DFT results

In3Al2P5 (I-4m2)
functional: PBEsol
remark: without LO-TO splitting
highest-frequency Γ mode without LO–TO splitting: 422 1/cm

tetragonal YIrGaAl$_{4}$ (No. 123)
functional: r2SCAN
bulk modulus K: 106 GPa

orthorhombic V$_{5}$Ni (No. 65)
functional: r2SCAN
longest center-to-vertex distance in the Ni coordination polyhedron: 2.998 Å

trigonal Na$_{2}$LiFeH$_{6}$ (No. 164), ↑↑ spin arrangement
functional: LDA
near-Fermi-level density of states (DOS, window half-width ≈ 0.4 eV): 0.389 states/eV per atom
spin polarization around the Fermi energy: -99.48 %
largest on-site spin moment: 0.987 μ_B

cubic Rb$_{2}$LiAlCl$_{6}$ (No. 225)
functional: r2SCAN+rVV10
electric field gradient V$_{zz}$ at Rb: 0.00 ×10²¹ V/m²
electric field gradient V$_{zz}$ at Li: 0.00 ×10²¹ V/m²
electric field gradient V$_{zz}$ at Al: 0.00 ×10²¹ V/m²
electric field gradient V$_{zz}$ at Cl: 11.7 ×10²¹ V/m²
η$_{Q}$(Cl): 0.00
unsigned quadrupole coupling constant (QCC) of Cl: 23.1 MHz

PtAg3 (Pm-3m), +2% biaxial strain in the (111) plane, other dimensions held
functional: EAM (force field)
min. optical phonon freq. at Γ (imag. as negative): 85.79 1/cm

NaCaBiCl6 (P-31c)
functional: r2SCAN+rVV10
computed electronic band gap: 4.5 eV

La3SiN3Se2 (R-3)
functional: r2SCAN
average electron effective mass: 2.50 m_e